Computed values

r2SCAN+rVV10 predicts that monoclinic GaHf2Te4 (C2/m) (remark: metallic, and in good metals electrons carry most of the heat) has a bulk over shear modulus of 1.48, a longitudinal sound speed of 2.84 km/s, a transverse sound speed of 1.69 km/s, a mean sound speed of 1.87 km/s, a Debye temperature of 179 K and a minimum lattice thermal conductivity of 0.36 W/(m K). DFT-r2SCAN predicts that the (131) surface plane of orthorhombic FePt5 (Cmmm) (top layer FePt5, then FePt5) has a work function of 5.44 eV. DFT-HSE06 gives triclinic CoOs2F12 (P-1) a sizes of the largest moments within atomic spheres (Co) of 2.65 μB, a sizes of the largest moments within atomic spheres (Os) of 1.38 μB and a sizes of the largest moments within atomic spheres (F) of 0.16 μB. r2SCAN shifted to the HSE06 gap predicts that Ca5Cu2Ir2O12 (P1) has a refractive index at 589 nm (at 38° from b) of 2.44, a refractive index at 589 nm (at 34° from a) of 3.01 and a refractive index at 589 nm (at 52° from c) of 3.25. r2SCAN+U gives rhombohedral CaMn2SnO6 (R3) (temperature: 300 K) a lattice thermal conductivity (a) of 8.2 W/(m K), a lattice thermal conductivity (b) of 8.2 W/(m K) and a lattice thermal conductivity (c) of 5.9 W/(m K). DFT-r2SCAN gives SrMg5Pt2 (Immm) a permittivity at 633 nm (ε1) of -12 and a permittivity at 633 nm (ε2) of 11. r2SCAN+rVV10 gives monoclinic C10H14Cu2I2N4Se2 (P21/c) a hydrostatic bulk modulus of 18.7 GPa. r2SCAN+rVV10 gives P43212 SiO2(101) on Pnma CaSnO3(001) a shortest distance across of 1.63 Å. DFT-HSE06 predicts that Ca2NAt (R-3m) has a calculated least direct gap of 2.51 eV, a calculated band gap with spin-orbit coupling of 1.49 eV and a calculated least direct gap with spin-orbit coupling of 1.49 eV. r2SCAN with HSE06 band edges predicts that Se substituting for P in orthorhombic RuAsP (Pmn21) (growth conditions giving the lowest defect formation energy) (remark: further charges may be stable) has a formation energy with Fermi level at valence band top (charge +1) of -0.26 eV. r2SCAN+rVV10 shifted to the HSE06 gap predicts that triclinic C13H11Cl2NO4 (P-1) has a calculated onset above band gap of 0.09 eV, an onset of direct absorption at 10 per μm of 2.49 eV, a direct absorption at 589 nm of 0.00 per μm and an efficiency of an ideal solar cell 0.5 μm thick by direct absorption of 7.5 %. DFT-r2SCAN predicts that cubic TiCu4In (F-43m) has a nearest neighbours (Cu–Cu) of 2.44 Å, a nearest neighbours (Cu–In) of 2.87 Å and a nearest neighbours (Ti–Cu) of 2.87 Å. DFT-r2SCAN predicts that tetragonal Sc2TiN3 (I4/mmm) has a mean Bader basin volume (Sc) of 8.4 Å³, a mean Bader basin volume (Ti) of 8.2 Å³ and a mean Bader basin volume (N) of 13.0 Å³. r2SCAN + SOC gives monoclinic barium carbonate a r2SCAN gap with the coupling of 5.02 eV. MACE-MPA-0 (machine-learned potential) gives orthorhombic Mo2WPt6Cu3 (Cmmm) a formation energy of -0.27 eV/atom. r2SCAN + SOC predicts that rhombohedral K3La3ZrSe8 (R-3m) has a r2SCAN gap with the coupling of 1.92 eV.